At the DFT-r2SCAN level, Pd5Cu2Sn (I4/mmm) shows a calculated energy gap including spin-orbit interaction of 0.00 eV.
At the DFT-r2SCAN level, Ba2PtZn6Al (R-3m) shows a calculated energy gap including spin-orbit interaction of 0.00 eV.
According to DFT-r2SCAN, La6AuGa (I4/mmm) has a calculated energy gap including spin-orbit interaction of 0.00 eV.
According to DFT-HSE06, a random solid solution of CdSn0.367Si0.633P2 (I-42d) has a calculated energy gap including spin-orbit interaction of 2.00 eV.
According to DFT-r2SCAN, Np2O2Cl4F (Cmmm) has a calculated energy gap including spin-orbit interaction of 0.00 eV.
According to DFT-r2SCAN, Hf2TaRu5B2 (P4/mbm) has a calculated energy gap including spin-orbit interaction of 0.00 eV.
According to DFT-r2SCAN, YIr2Al4 (Pnma) has a calculated energy gap including spin-orbit interaction of 0.00 eV.
According to DFT-HSE06, SnP2 (Pa-3) has a calculated energy gap including spin-orbit interaction of 0.00 eV.
At the DFT-r2SCAN level, La8IrPd2 (C2/m) shows a calculated energy gap including spin-orbit interaction of 0.00 eV.
According to DFT-r2SCAN, Ba2Ni2US5 (C2/m) has a calculated energy gap including spin-orbit interaction of 0.00 eV.
According to DFT-r2SCAN, cubic SnP has a calculated energy gap including spin-orbit interaction of 0.00 eV.
According to DFT-HSE06, Zr2Si2TeS (P4mm) has a calculated energy gap including spin-orbit interaction of 0.00 eV.
According to DFT-r2SCAN, PdPt5Zn6 (P2/m) has a calculated energy gap including spin-orbit interaction of 0.00 eV.
According to DFT-r2SCAN, Ta2Se3 (P21/m) has a calculated energy gap including spin-orbit interaction of 0.00 eV.
At the r²SCANh level, La12AgTa3O28 (P2/m) shows a calculated energy gap including spin-orbit interaction of 1.33 eV, a crystal density of 7.03 g/cm3 and an energy above the convex hull of competing phases of 46 meV/atom.
At the DFT-r2SCAN level, La2Rh3Sn (R-3m) shows a calculated energy gap including spin-orbit interaction of 0.00 eV.
At the DFT-HSE06 level, Mg23OsMo8O48 (P1) shows a calculated energy gap including spin-orbit interaction of 1.92 eV, a crystal density of 4.55 g/cm3 and an energy above the convex hull of competing phases of 79 meV/atom.
According to DFT-HSE06, Hf4Zr3GeO16 (I-4m2) has a calculated energy gap including spin-orbit interaction of 5.65 eV, a crystal density of 8.37 g/cm3 and an energy above the convex hull of competing phases of 47 meV/atom.
At the DFT-r2SCAN level, TaVWMo (F-43m) shows a calculated energy gap including spin-orbit interaction of 0.00 eV.
According to DFT-r2SCAN, Mn5Pd6Au (Immm) has a calculated energy gap including spin-orbit interaction of 0.00 eV.
At the DFT-HSE06 level, a random solid solution of Cd0.371Mg0.629Se (F-43m) shows a calculated energy gap including spin-orbit interaction of 2.62 eV and a calculated bandgap bowing coefficient b of 0.54 eV.
At the DFT-HSE06 level, a random alloy of Cu2Cd0.75Mg0.25SiSe4 (Pmn21) shows a calculated energy gap including spin-orbit interaction of 1.67 eV and a calculated bandgap bowing coefficient b of 0.08 eV.
According to DFT-r2SCAN, BaCaAu2 (Amm2) has a calculated energy gap including spin-orbit interaction of 0.00 eV.
According to DFT-r2SCAN, Fe2PtAl (F-43m) has a calculated energy gap including spin-orbit interaction of 0.00 eV.